DFT results

r2SCAN run on MnPt12Zn3 (P4/mmm) finished: Bader partial charge averaged over Mn sites = 1.13 e, Bader partial charge averaged over Pt sites = -0.30 e, Bader partial charge averaged over Zn sites = 0.81 e
r2SCAN run on LaZr2Co9 (R-3m) finished: Bader partial charge averaged over La sites = 1.31 e, Bader partial charge averaged over Zr sites = 1.46 e, Bader partial charge averaged over Co sites = -0.47 e
r2SCAN run on PuS2 (P4/nmm) finished: Bader partial charge averaged over Pu sites = 1.85 e, Bader partial charge averaged over S sites = -0.93 e
r2SCAN run on Ba2Ti3Nb4O18 (P2_1/c) finished: Bader partial charge averaged over Ba sites = 1.69 e, Bader partial charge averaged over Ti sites = 2.35 e, Bader partial charge averaged over Nb sites = 2.85 e, Bader partial charge averaged over O sites = -1.21 e
r2SCAN run on CaPt5Sb (R-3) finished: Bader partial charge averaged over Ca sites = 1.47 e, Bader partial charge averaged over Pt sites = -0.47 e, Bader partial charge averaged over Sb sites = 0.88 e
r²SCAN+U run on NbV5(PO4)6 (P1) finished: Bader partial charge averaged over Nb sites = 2.95 e, Bader partial charge averaged over V sites = 1.90 e, Bader partial charge averaged over P sites = 3.90 e, Bader partial charge averaged over O sites = -1.49 e
r2SCAN run on K3AmSi2O7 (Cmcm) finished: Bader partial charge averaged over K sites = 0.85 e, Bader partial charge averaged over Am sites = 2.16 e, Bader partial charge averaged over Si sites = 3.31 e, Bader partial charge averaged over O sites = -1.62 e
r2SCAN run on Hf2CS (R3m) finished: Bader partial charge averaged over Hf sites = 1.81 e, Bader partial charge averaged over C sites = -2.23 e, Bader partial charge averaged over S sites = -1.39 e
r2SCAN run on SrSn3 (P4mm) finished: Bader partial charge averaged over Sr sites = 1.34 e, Bader partial charge averaged over Sn sites = -0.45 e
r2SCAN run on Ca2LaZn9 (R-3m) finished: Bader partial charge averaged over Ca sites = 1.31 e, Bader partial charge averaged over La sites = 1.37 e, Bader partial charge averaged over Zn sites = -0.44 e